Calculated properties

According to r²SCAN, Cs4Ca4AsPSb2 (Aem2) (P = 4.5 GPa) (remark: doubtful: two programs disagree under PBEsol) has a CBM effective mass of 0.46 m0.
At the r²SCAN level, Mg4PtGa3 (Pmm2) shows an imaginary part of the dielectric constant due to interband transitions at 0.5 eV of 90, an imaginary part of the dielectric constant due to interband transitions at 0.75 eV of 50, an imaginary part of the dielectric constant due to interband transitions at 1 eV of 39, an imaginary part of the dielectric constant due to interband transitions at 1.25 eV of 28, an imaginary part of the dielectric constant due to interband transitions at 1.5 eV of 24 and an imaginary part of the dielectric constant due to interband transitions at 2 eV of 32.
At the r²SCAN + SOC level, SrCuScSe3 (P21/m) (remark: The undoped crystal's own electrons and holes change the coefficient by 10 μV/K or more up to 10¹⁸ per cm³ at 600 K and up to 10¹⁹ at 900 K, and the second set's often at heavier doping and lower temperature too. Those values, of which some even have their sign reversed, hang on the gap, and on giving electrons and holes the same relaxation time. r2SCAN usually makes a gap too narrow. HSE06 gives these bands a gap of 1.27 eV) shows an intrinsic Seebeck coefficient along the direction of highest electrical conductivity at 300 K of -15 μV K⁻¹, an intrinsic Seebeck coefficient along the direction of highest electrical conductivity at 600 K of -13 μV K⁻¹, an intrinsic Seebeck coefficient along the direction of highest electrical conductivity at 900 K of -21 μV K⁻¹, an undoped Seebeck coefficient along the second-best conducting direction at 300 K of -899 μV K⁻¹, an undoped Seebeck coefficient along the second-best conducting direction at 600 K of -570 μV K⁻¹ and an undoped Seebeck coefficient along the second-best conducting direction at 900 K of -425 μV K⁻¹.
According to r²SCAN, Na15Pb4 (I-43d) has a magnetisation μ0M of 0.014 T and a degree of spin polarisation at the Fermi energy of -36 %.
According to r²SCAN+rVV10, Sc3Zr2Sb3 (P63/mcm) has a second-largest principal plasma energy ħω_p as a fraction of the largest of 0.68, a flat-surface absorptance averaged over the solar spectrum of 50 %, a T_vis (daylight, 10 nm thick film) of 34 %, a −ε′/ε″ (633 nm) of 0.00, a spectral reflectance at 633 nm of 42 % and a 633 nm reflectivity contrast between light polarizations of 4 points.
At the r²SCAN + SOC level, CoMn3N4 (I-42m) shows a spin-only saturation magnetization μ₀M_s of 1.07 T.
According to r²SCAN, Ti4AlAsN2 (P-6m2) has an avg. Bader charge (Ti) of 1.47 e, an avg. Bader charge (Al) of -0.85 e, an avg. Bader charge (As) of -1.22 e and an avg. Bader charge (N) of -1.90 e.
According to r²SCAN, MnNi3 (P63/mmc) has a logarithmic derivative of the magnetic moment with respect to volume of 0.69 and a bulk modulus of 176 GPa.
According to r²SCAN+rVV10, C4H6N2O6 (P-1) has a C 2p PDOS per atom integrated over occupied states of 1.9, a DOS-weighted average of E − E_VBM over occupied C 2p states of -6.71 eV, a H 1s PDOS per atom integrated over occupied states of 0.4, a DOS-weighted average of E − E_VBM over occupied H 1s states of -7.43 eV, an O 2p PDOS per atom integrated over occupied states of 4.7 and a DOS-weighted average of E − E_VBM over occupied O 2p states of -3.48 eV.
According to r²SCAN, Hf2NbTe (P4/mmm) has a ħω_p (intraband, unscreened) of 4.19 eV, a lowest unscreened intraband plasma energy over electric-field directions of 3.29 eV, a lowest plasmon excitation energy of 13.68 eV, a −ε′/ε″ (633 nm) of 0.11, an absorptance averaged over the solar spectrum in the opaque limit of 44 % and a VLT (10 nm film) of 27 %.
According to r²SCAN, HfTi3N (C2/m) has a bulk elastic modulus of 143 GPa.
At the MS1 level, CoV (Pm-3m) (remark: doubtful: the average over energy may be far from the value at the Fermi level itself, and can even change the other way) shows a mean density of states in a window of roughly ±0.2 eV centred on EF of 0.502 states/eV per atom.